Q: What does r2SCAN+rVV10 give for antifluorite Na2O(111)/cubic BaO(100)?
A: The W_sep is 0.379 J/m², the shortest film–substrate distance is 2.40 Å and the interface dipole is -0.341 eV.

Task: estimate the r²SCAN result for Ag2Ga4Al3 (space group C2/m, no. 12).
Answer: ⟨V_Bader⟩(Ag) 21.1 Å³, ⟨V_Bader⟩(Ga) 20.3 Å³ and ⟨V_Bader⟩(Al) 12.3 Å³

Q: What does HSE06 with spin–orbit coupling give for SiGe (Ge fraction 0.5625)/Si (substrate: Si0.25Ge0.75(110))?
A: The conduction band offset (Si relative to Si0.4375Ge0.5625) is -0.348 eV, the valence band offset (Si0.4375Ge0.5625 relative to Si) is 0.300 eV, the theoretical band gap Eg of Si0.4375Ge0.5625 is 0.958 eV and the theoretical band gap Eg of Si is 0.909 eV.

Q: What does r²SCAN give for Ba3NiC4 (space group C2/m, no. 12)?
A: The ⟨V_Bader⟩(Ba) is 27.4 Å³, the ⟨V_Bader⟩(Ni) is 19.5 Å³ and the ⟨V_Bader⟩(C) is 16.8 Å³.

Task: estimate the r²SCAN result for Mg4Pd5Sb4 (space group R3m, no. 160).
Answer: average Mg Bader charge 1.62 e, average Pd Bader charge -1.08 e and average Sb Bader charge -0.27 e

Q: What does r²SCAN give for ordered LiNbSe0.5S1.5 (space group P3m1, no. 156)?
A: The formation energy per atom is -1.4 eV atom⁻¹.

Task: estimate the r²SCAN result for NaLa2TaO6 (space group P21/c) (+1% uniaxial strain along [100]).
Answer: strain energy 0.659 meV/atom and stress along the uniaxial loading direction (positive for tension) 1.535 GPa

Q: What does r2SCAN shifted to the HSE06 gap give for Li3ClF2 (space group Immm, no. 71)?
A: The optical absorption edge at 1 μm⁻¹ (direct transitions only) is 8.42 eV, the theoretical absorption onset energy minus bandgap is 0.27 eV, the optical absorption edge at 10 μm⁻¹ (direct transitions only) is 9.11 eV, the 589 nm absorption coefficient due to k-conserving transitions is 0.00 per μm and the theoretical maximum power conversion efficiency of a 0.5 μm thick solar cell from direct absorption is 0.0 %.

Task: estimate the r²SCAN result for Ba2Ga2Al (space group C2/m, no. 12).
Answer: g(EF) 0.46 per eV per atom

Q: What does r²SCAN give for KTl (space group Cmce, no. 64)?
A: The elastic tensor component C11 is 22.7 GPa, the elastic tensor component C12 is 2.3 GPa, the elastic tensor component C13 is 9.9 GPa, the elastic tensor component C22 is 22.1 GPa, the elastic tensor component C23 is 9.3 GPa and the elastic tensor component C33 is 18.2 GPa.

Task: estimate the r²SCAN result for YRh (space group Cmcm, no. 63).
Answer: Re εr at 633 nm wavelength -0.46 and imaginary part of the dielectric constant at a wavelength of 633 nm 26

Task: estimate the r²SCAN result for Pd4Cu3As (space group I4/mmm, no. 139).
Answer: interband imaginary permittivity ε″ at 0.5 eV 46, interband imaginary permittivity ε″ at 0.75 eV 36, interband imaginary permittivity ε″ at 1 eV 40, interband imaginary permittivity ε″ at 1.25 eV 29, interband imaginary permittivity ε″ at 1.5 eV 25 and interband imaginary permittivity ε″ at 2 eV 21

Task: estimate the r2SCAN shifted to the HSE06 gap result for CuAlTeSe (space group Cc, no. 9).
Answer: theoretical absorption onset energy minus bandgap 0.17 eV, optical absorption edge at 10 μm⁻¹ (direct transitions only) 3.12 eV, 589 nm absorption coefficient due to k-conserving transitions 0.00 per μm and theoretical maximum power conversion efficiency of a 0.5 μm thick solar cell from direct absorption 15.3 %

Task: estimate the r2SCAN+rVV10 with HSE06 band edges result for interstitial hydrogen in AcCl3 (space group P6_3/m, no. 176).
Answer: ZPL energy for hole capture by the -1 charge state 3.74 eV, Franck-Condon shift dFC for capture of a hole by a center of charge -1 2.06 eV, Eem (radiative h⁺ capture, initial charge -1) 1.69 eV and luminescence band width at 300 K for capture of a hole by the defect with charge -1 0.79 eV

Q: What does r²SCAN give for Ti3InH (space group Pm-3m, no. 221)?
A: The theoretical band gap is 0.0 eV.

Task: estimate the r2SCAN with HSE06 band edges result for an indium monovacancy in CrVO4-type InPO4 (in the growth regime where the defect forms most readily) (remark: further charges may be stable).
Answer: defect formation energy with EF halfway between the VBM and CBM 3.91 eV